Simulation summary

compound  space group  method  Curie Weiss temperature [K]
orthorhombic BiGd₃O₄I₄  Amm2, #38  r²SCAN+rVV10  -18